Compound & Symmetry & System & Theory & Remark & Magnetic moment [μB/atom] \\
\hline
tetragonal Ir$_{2}$MnHf$_{3}$(110) surface & #123 & 9.2 Å film & PBEsol & - & 0.2 \\
rhombohedral Sn$_{3}$Rh$_{2}$S$_{3}$ & #148 & - & r2SCAN & - & 0.0 \\
orthorhombic Gd$_{2}$B$_{3}$C$_{2}$ & #65 & +1.5% uniaxial strain along [001], other dimensions held & PBEsol & - & 2.0 \\
orthorhombic Co$_{2}$Ca$_{3}$O$_{7}$ & #36 & - & r2SCAN+U & - & 0.0 \\
triclinic Cu$_{6}$Rh$_{2}$Ni & #2 & - & r2SCAN & - & 0.0 \\
trigonal Nb$_{2}$VTiS$_{8}$ & #164 & - & HSE06+D3(BJ) & - & 0.1 \\
triclinic Ba$_{2}$PuO$_{6}$H & #1 & - & r2SCAN+U & - & 0.0 \\
hexagonal Hf$_{10}$C$_{6}$As$_{5}$ & #187 & - & r2SCAN & - & 0.0 \\
ThSi2 & I41/amd & - & r2SCAN & - & 0.0 \\
LiMgPO4 & Pnma & - & r2SCAN & - & 0.0 \\
monoclinic NbTaO$_{2}$N$_{2}$ & #12 & - & r2SCAN & - & 0.0 \\
monoclinic Ni$_{5}$Nb$_{4}$Si$_{3}$ & #11 & - & r2SCAN & - & 0.3 \\
TaOsSb & F-43m & - & optB86b-vdW & - & 0.0 \\
trigonal V$_{3}$Tl$_{2}$O$_{7}$ & #159 & - & r2SCAN+U & the magnetic order is undecided & 0.2 \\
CoNi3Ir2 & Fddd & - & r2SCAN & - & 0.9 \\
orthorhombic AlPd$_{6}$Ti$_{5}$ & #71 & - & r2SCAN & - & 0.4 \\